Simulation summary

| crystal | space group | theory | remark | bulk over shear modulus | longitudinal sound speed [km/s] | transverse sound speed [km/s] | mean sound speed [km/s] | Debye temperature [K] | minimum lattice thermal conductivity [W/(m K)] |
|---|---|---|---|---|---|---|---|---|---|
| trigonal CsV(SO4)2 | #147 | r2SCAN+U | - | 1.29 | 4.22 | 2.61 | 2.88 | 345 | 0.85 |
| rhombohedral CuF3 | #167 | r2SCAN | - | 1.06 | 4.99 | 3.23 | 3.54 | 473 | 1.3 |
| orthorhombic K3Au5Pb | #74 | r2SCAN | metallic, and in good metals electrons carry most of the heat | 2.71 | 2.71 | 1.35 | 1.51 | 151 | 0.34 |
| orthorhombic Ca8Rh3Au2 | #65 | r2SCAN | metallic, and in good metals electrons carry most of the heat | 2.46 | 3.70 | 1.90 | 2.13 | 213 | 0.47 |